r2SCAN predicts that LaBiInS₄Cl (Cm) has an average distance between Bi and its 3 nearest neighbours of 2.666 Å and an average distance between La and its 3 nearest neighbours of 2.869 Å.